First-principles data

## CaBe2P2 [P-3m1], electrons in the conduction band
r2SCAN + SOC results
remark: The undoped crystal's own electrons and holes change the coefficient by 10 μV/K or more up to 10¹⁸ per cm³ at 900 K, and the second set's often at heavier doping and lower temperature too. Those values hang on the gap, and on giving electrons and holes the same relaxation time. r2SCAN usually makes a gap too narrow. HSE06 gives these bands a gap of 1.36 eV
maximum power factor per unit relaxation time (PF/τ) at room temperature: 33 ×10¹⁰ W/(m K² s)
maximum power factor per unit relaxation time (PF/τ) at 600 K: 71 ×10¹⁰ W/(m K² s)
maximum power factor per unit relaxation time (PF/τ) at 900 K: 100 ×10¹⁰ W/(m K² s)

## PbB4O7 [Pmn2_1], electrons in the conduction band
HSE06 + SOC results
maximum power factor per unit relaxation time (PF/τ) at room temperature: 3.5 ×10¹⁰ W/(m K² s)
maximum power factor per unit relaxation time (PF/τ) at 600 K: 8.6 ×10¹⁰ W/(m K² s)
maximum power factor per unit relaxation time (PF/τ) at 900 K: 12 ×10¹⁰ W/(m K² s)

## YBiSe3 [P2_1/m], hole-type charge carriers
HSE06 + SOC results
maximum power factor per unit relaxation time (PF/τ) at room temperature: 4.8 ×10¹⁰ W/(m K² s)
maximum power factor per unit relaxation time (PF/τ) at 600 K: 10 ×10¹⁰ W/(m K² s)
maximum power factor per unit relaxation time (PF/τ) at 900 K: 17 ×10¹⁰ W/(m K² s)

## PtGeSe4 [C2/m], electrons
HSE06 + SOC results
maximum power factor per unit relaxation time (PF/τ) at room temperature: 18 ×10¹⁰ W/(m K² s)
maximum power factor per unit relaxation time (PF/τ) at 600 K: 50 ×10¹⁰ W/(m K² s)
maximum power factor per unit relaxation time (PF/τ) at 900 K: 71 ×10¹⁰ W/(m K² s)

## Na2Zn2Si2O7 [Ama2], hole-type charge carriers
HSE06 + SOC results
maximum power factor per unit relaxation time (PF/τ) at room temperature: 15 ×10¹⁰ W/(m K² s)
maximum power factor per unit relaxation time (PF/τ) at 600 K: 21 ×10¹⁰ W/(m K² s)
maximum power factor per unit relaxation time (PF/τ) at 900 K: 22 ×10¹⁰ W/(m K² s)

## half-Heusler HoPtSb, electrons in the conduction band
r2SCAN + SOC results
remark: The undoped crystal's own electrons and holes change the coefficient by 10 μV/K or more up to 10¹⁸ per cm³ at 600 K and up to 10¹⁹ at 900 K, and the second set's often at heavier doping and lower temperature too. Those values hang on the gap, and on giving electrons and holes the same relaxation time. In the DFT code and without spin-orbit coupling, HSE06 gives these bands a gap of 0.74 eV
(S²σ/τ)_max at room temperature subject to abs(S) ≥ 100 μV/K: 21 ×10¹⁰ W/(m K² s)

## TeSe2O6 [P2_1/c], electrons in the conduction band
HSE06 + SOC results
(S²σ/τ)_max at room temperature subject to abs(S) ≥ 100 μV/K: 4.1 ×10¹⁰ W/(m K² s)

## NaOH·H2O [Pbca], electrons
HSE06 + SOC results
maximum power factor per unit relaxation time (PF/τ) at room temperature: 2.9 ×10¹⁰ W/(m K² s)
maximum power factor per unit relaxation time (PF/τ) at 600 K: 8.4 ×10¹⁰ W/(m K² s)
maximum power factor per unit relaxation time (PF/τ) at 900 K: 16 ×10¹⁰ W/(m K² s)

## K2AgNbS4 [Fddd], hole-type charge carriers
r2SCAN + SOC results
maximum power factor per unit relaxation time (PF/τ) at room temperature: 10 ×10¹⁰ W/(m K² s)
maximum power factor per unit relaxation time (PF/τ) at 600 K: 24 ×10¹⁰ W/(m K² s)
maximum power factor per unit relaxation time (PF/τ) at 900 K: 35 ×10¹⁰ W/(m K² s)

## CdAl4Sb4S [R3m], hole-type charge carriers
HSE06 + SOC results
(S²σ/τ)_max at room temperature subject to abs(S) ≥ 100 μV/K: 2.6 ×10¹⁰ W/(m K² s)
(S²σ/τ)_max at T = 600 K subject to abs(S) ≥ 100 μV/K: 4.9 ×10¹⁰ W/(m K² s)
(S²σ/τ)_max at T = 900 K subject to abs(S) ≥ 100 μV/K: 17 ×10¹⁰ W/(m K² s)

## Ca2Hf3O8 [C2/m], electrons in the conduction band
r2SCAN + SOC results
maximum power factor per unit relaxation time (PF/τ) at room temperature: 5.9 ×10¹⁰ W/(m K² s)
maximum power factor per unit relaxation time (PF/τ) at 600 K: 20 ×10¹⁰ W/(m K² s)
maximum power factor per unit relaxation time (PF/τ) at 900 K: 36 ×10¹⁰ W/(m K² s)

## rutile GeO2 [P4_2/mnm], electrons in the conduction band
r2SCAN + SOC results
maximum power factor per unit relaxation time (PF/τ) at room temperature: 2.1 ×10¹⁰ W/(m K² s)
maximum power factor per unit relaxation time (PF/τ) at 600 K: 5.9 ×10¹⁰ W/(m K² s)
maximum power factor per unit relaxation time (PF/τ) at 900 K: 11 ×10¹⁰ W/(m K² s)